First-principles data

According to r²SCAN, the (110) surface plane of Mg2NiRh5B2 in P4/mbm, tetragonal (terminated by half a layer of Ni, with MgRh2 beneath) has an outer atoms move out from slab middle (Ni) of -0.06 Å.

According to r²SCAN, La3TeO6Cl3 in P63/m, hexagonal has a quadrupole coupling size (O) of 6.39 MHz and a highest NQR line (O) of 1.89 MHz.

At the r2SCAN+rVV10 level, C8H10N8O4Zn2 in C2/c shows an energy above hull of 129 meV/atom, a cohesive energy of 4.72 eV/atom and a density of 1.75 g/cm³.

According to PBEsol, BAl4Sb3As2 in R3m, rhombohedral has a lowest optical phonon at the zone centre (negative if imaginary) of 36.78 cm⁻¹.